Simulation summary

## Y2Co12P7 (No. 174)
r2SCAN meta-GGA results
plasma frequency: 1.42 eV
rms Fermi velocity: 1.65 ×10⁵ m/s
resistivity times mean free path: 46.2 ×10⁻¹⁶ Ω m²
lowest plasma frequency: 1.36 eV
highest plasma frequency: 1.53 eV
resistivity times mean free path along best axis: 39.1 ×10⁻¹⁶ Ω m²

## ScPd5 (P-62m)
r2SCAN meta-GGA results
plasma frequency: 4.80 eV
rms Fermi velocity: 6.21 ×10⁵ m/s
resistivity times mean free path: 13.8 ×10⁻¹⁶ Ω m²
lowest plasma frequency: 4.39 eV
highest plasma frequency: 4.99 eV
resistivity times mean free path along best axis: 12.5 ×10⁻¹⁶ Ω m²

## Sc4In5Al2 (No. 10)
r2SCAN meta-GGA results
plasma frequency: 2.98 eV
rms Fermi velocity: 4.02 ×10⁵ m/s
resistivity times mean free path: 25.0 ×10⁻¹⁶ Ω m²
lowest plasma frequency: 2.14 eV
highest plasma frequency: 3.99 eV
resistivity times mean free path along best axis: 17.3 ×10⁻¹⁶ Ω m²

## SrAg6Al2 (P4/mmm)
r2SCAN meta-GGA results
plasma frequency: 5.38 eV
rms Fermi velocity: 7.74 ×10⁵ m/s
resistivity times mean free path: 14.0 ×10⁻¹⁶ Ω m²
lowest plasma frequency: 4.71 eV
highest plasma frequency: 5.69 eV
resistivity times mean free path along best axis: 12.4 ×10⁻¹⁶ Ω m²